## SrMg2Au3 (Cmcm)
r2SCAN results
energy above the convex hull: 60 meV atom⁻¹
E_coh: 3.21 eV atom⁻¹
density of states at the Fermi level: 0.40 per eV per atom
bare linear specific-heat coefficient γb: 5.64 mJ/(mol K²)
D_calc: 8.83 g/cc
SOC-corrected formation energy: -0.631 eV atom⁻¹

## sodium silver chloride (Na6AgCl8) (Fm-3m, no. 225)
r2SCAN results
energy above the convex hull: 16 meV atom⁻¹
E_coh: 3.08 eV atom⁻¹
density of states at the Fermi level: 0.42 per eV per atom
bare linear specific-heat coefficient γb: 14.8 mJ/(mol K²)
D_calc: 2.53 g/cc

## Cu4SbP10 (R3m)
r2SCAN results
energy above the convex hull: 25 meV atom⁻¹
E_coh: 3.59 eV atom⁻¹
density of states at the Fermi level: 0.20 per eV per atom
bare linear specific-heat coefficient γb: 6.9 mJ/(mol K²)
D_calc: 4.21 g/cc
SOC-corrected formation energy: -0.127 eV atom⁻¹

## intermetallic Mg2Ni3Al (P6_3/mmc, no. 194)
r2SCAN results
energy above the convex hull: 0.0 meV atom⁻¹
E_coh: 3.84 eV atom⁻¹
density of states at the Fermi level: 0.44 per eV per atom
bare linear specific-heat coefficient γb: 6.18 mJ/(mol K²)
D_calc: 5.17 g/cc

## V2WS6 (C2/m)
r²SCAN+rVV10 results
energy above the convex hull: 117 meV atom⁻¹
E_coh: 4.98 eV atom⁻¹
density of states at the Fermi level: 0.23 per eV per atom
bare linear specific-heat coefficient γb: 4.95 mJ/(mol K²)
D_calc: 4.90 g/cc
SOC-corrected formation energy: -0.891 eV atom⁻¹

## intermetallic Mn3Fe9Co (P1, no. 1)
r2SCAN results
energy above the convex hull: 103 meV atom⁻¹
E_coh: 4.29 eV atom⁻¹
density of states at the Fermi level: 0.64 per eV per atom
bare linear specific-heat coefficient γb: 19.5 mJ/(mol K²)
D_calc: 7.70 g/cc

## Rb3AuPo (P63/m)
r²SCAN+rVV10 results
energy above the convex hull: 16 meV atom⁻¹
E_coh: 2.48 eV atom⁻¹
density of states at the Fermi level: 0.24 per eV per atom
bare linear specific-heat coefficient γb: 2.80 mJ/(mol K²)
D_calc: 5.11 g/cc
SOC-corrected formation energy: -0.684 eV atom⁻¹

## intermetallic Zr5GaBi3 (P6_3/mcm, no. 193)
r2SCAN results
energy above the convex hull: 0.0 meV atom⁻¹
E_coh: 4.82 eV atom⁻¹
density of states at the Fermi level: 0.40 per eV per atom
bare linear specific-heat coefficient γb: 8.55 mJ/(mol K²)
D_calc: 9.55 g/cc
SOC-corrected formation energy: -0.553 eV atom⁻¹

## intermetallic LaNiCuAl2 (P4/nmm, no. 129)
r2SCAN results
energy above the convex hull: 77 meV atom⁻¹
E_coh: 4.39 eV atom⁻¹
density of states at the Fermi level: 0.84 per eV per atom
bare linear specific-heat coefficient γb: 9.90 mJ/(mol K²)
D_calc: 5.76 g/cc

## intermetallic ThMgSn (I4/mmm, no. 139)
r2SCAN results
energy above the convex hull: 0.0 meV atom⁻¹
E_coh: 4.17 eV atom⁻¹
density of states at the Fermi level: 0.37 per eV per atom
bare linear specific-heat coefficient γb: 2.64 mJ/(mol K²)
D_calc: 7.63 g/cc
SOC-corrected formation energy: -0.536 eV atom⁻¹

## palladium gallium germanide (Pd7GaGe2) (I4/mmm, no. 139)
r2SCAN results
energy above the convex hull: 40 meV atom⁻¹
E_coh: 4.42 eV atom⁻¹
density of states at the Fermi level: 0.29 per eV per atom
bare linear specific-heat coefficient γb: 6.9 mJ/(mol K²)
D_calc: 10.18 g/cc

## YCu2Al9 (I41/amd)
r2SCAN results
energy above the convex hull: 87 meV atom⁻¹
E_coh: 3.86 eV atom⁻¹
density of states at the Fermi level: 0.46 per eV per atom
bare linear specific-heat coefficient γb: 12.8 mJ/(mol K²)
D_calc: 3.88 g/cc

## V2MoNi (P4/mmm)
r2SCAN results
energy above the convex hull: 79 meV atom⁻¹
E_coh: 5.00 eV atom⁻¹
density of states at the Fermi level: 0.71 per eV per atom
bare linear specific-heat coefficient γb: 6.68 mJ/(mol K²)
D_calc: 8.04 g/cc

## intermetallic ScNi2Zn4 (I4/mmm, no. 139)
r2SCAN results
energy above the convex hull: 51 meV atom⁻¹
E_coh: 3.04 eV atom⁻¹
density of states at the Fermi level: 0.44 per eV per atom
bare linear specific-heat coefficient γb: 7.28 mJ/(mol K²)
D_calc: 7.37 g/cc

## intermetallic V12Co3Ni (Pmmm, no. 47)
r2SCAN results
energy above the convex hull: 2 meV atom⁻¹
E_coh: 4.84 eV atom⁻¹
density of states at the Fermi level: 0.72 per eV per atom
bare linear specific-heat coefficient γb: 27.2 mJ/(mol K²)
D_calc: 7.13 g/cc

## La2Ag6Al9 (P6/mmm)
r2SCAN results
energy above the convex hull: 101 meV atom⁻¹
E_coh: 3.58 eV atom⁻¹
density of states at the Fermi level: 0.30 per eV per atom
bare linear specific-heat coefficient γb: 12.1 mJ/(mol K²)
D_calc: 5.51 g/cc